Computed values

Q: What does PBE0 give for laurite (RuS₂)?
A: The unit cell volume (Z = 4) is 175.7 Å³.

Task: estimate the GGA-PBEsol result for K1 S3 Ta1 (No. 161).
Answer: unit cell volume (hexagonal axes) 668.2 Å³, number of formula units Z 6 and volume per atom 22.27 Å³

Q: What does GGA-PBEsol give for Sn1 V2 (No. 139)?
A: The unit cell volume (Z = 2) is 92.29 Å³ and the volume per atom is 15.38 Å³.

Q: What does r²SCAN give for Nb15VMn16 (Fm-3m)?
A: The unit cell volume (128 atoms) is 1798 Å³.

Q: What does GGA-PBEsol give for Ge2 Si3 (No. 12)?
A: The unit cell volume is 423.3 Å³, the number of formula units Z is 4 and the volume per atom is 21.17 Å³.

Task: estimate the AM05 result for HgZn4S3Te2 (Imm2).
Answer: unit cell volume (20 atoms) 477.4 Å³

Task: estimate the TPSS result for Al1 Cu1 Nb1 Ru1 (No. 216).
Answer: unit cell volume 231.0 Å³, number of atoms in the cell 16 and volume per atom 14.44 Å³

Task: estimate the BEEF-vdW result for Ag2 Ge1 Te4 Zn1 (No. 82).
Answer: unit cell volume 518.4 Å³ and number of formula units Z 2

Task: estimate the GGA-PBEsol result for Mo2 Sb1 Sn3 (No. 42).
Answer: unit cell volume 486.4 Å³, number of formula units Z 4 and volume per atom 20.27 Å³

Q: What does r²SCAN give for Ba1 Cd2 Sr1 Zn2 (No. 164)?
A: The unit cell volume is 175.5 Å³ and the number of atoms in the cell is 6.

Task: estimate the r²SCAN result for Bi2 Rh5 Ta1 (No. 139).
Answer: unit cell volume (Z = 2) 314.7 Å³

Task: estimate the SevenNet-0 (machine-learned potential) result for CaCd2As2 (P-3m1).
Answer: unit cell volume (5 atoms) 125.1 Å³